Simulation summary

Crystal; Space group; Functional; Remark; Result
BaPd4O8; R-3m; MACE-MPA-0 (machine-learned potential); -; unit cell volume (hexagonal axes, 39 atoms) 632.8 Å³
InAl2As2Sb; I-4m2; GGA-PBEsol; -; cell volume V (12 atoms) 319.1 Å³
Rb2PdBiAs; Amm2; GGA-PBE; -; unit cell volume (Z = 4) 718.6 Å³
Na4YbGe2Se6; C2; r²SCAN; -; cell volume V (Z = 2) 651.0 Å³
Li5Sb4; I4/mmm; r2SCAN+rVV10; -; cell volume V (Z = 2) 371.7 Å³
ordered Cs0.5Rb0.5AuH3; I-4m2; GGA-PBEsol; -; "unit cell volume (20 atoms) 327.3 Å³; volume per atom 16.36 Å³"
ZrMn2O6; P-31m; r²SCAN; not the ground state; conventional cell volume (9 atoms) 93.14 Å³
ordered In0.5Ga0.5P0.5Sb0.5; Cm; GGA-PBEsol; -; "cell volume 642.2 Å³; number of atoms in the cell 24"
Ho4PtGa12; Im-3m; r²SCAN; -; "unit-cell volume (34 atoms) 619.5 Å³; volume per atom 18.22 Å³"
U2N2Se; P-3m1; AM05; -; "conventional cell volume 81.86 Å³; number of formula units Z 1"
KLi2NiO2; I4/mmm; GGA-PBEsol; -; unit-cell volume (Z = 2) 151.2 Å³
MgPd4Ag4; I4/mmm; EAM (force field); -; "cell volume (Z = 2) 295.9 Å³; volume per atom 16.44 Å³"
LaNi2SbC; Cmcm; MACE-MPA-0 (machine-learned potential); -; "cell volume 342.3 Å³; number of formula units Z 4"
CrRhS3; R-3; r2SCAN+rVV10; -; unit-cell volume (hexagonal axes, Z = 6) 493.8 Å³
CoNi2Fe3; P3m1; GGA-PBEsol; -; "unit cell volume 65.23 Å³; number of formula units Z 1; volume per atom 10.87 Å³"
UCo4Sn; F-43m; GGA-PBEsol; -; cell volume (24 atoms) 322.7 Å³
MgCu2-type lanthanum dialuminide; -; BLYP; -; "unit cell volume 569.5 Å³; number of atoms in the cell 24"
LiVTe2; P-6m2; SevenNet-l3i5 (machine-learned potential); -; unit cell volume (Z = 4) 383.2 Å³
UI2Br2; C2/c; r2SCAN+rVV10; -; "volume of the unit cell (20 atoms) 807.4 Å³; volume per atom 40.37 Å³"
HgGa2Te4 (mercury gallium telluride); I-4; PET-OMat-S (machine-learned potential); -; cell volume (14 atoms) 473.8 Å³
YMn6Si4Ge2; P6/mmm; MACE-MPA-0 (machine-learned potential); -; "cell volume V (Z = 1) 179.1 Å³; volume per atom 13.77 Å³"
Pd4Al3Sn; P2_1; GGA-PBEsol; -; "cell volume V 244.0 Å³; number of formula units Z 2; volume per atom 15.25 Å³"
Ti3AlN4; Pm-3m; r²SCAN; -; "unit cell volume 74.43 Å³; number of formula units Z 1"
Na5Li3S4; Pm; r2SCAN+D3(BJ)-ATM; -; unit cell volume (12 atoms) 221.3 Å³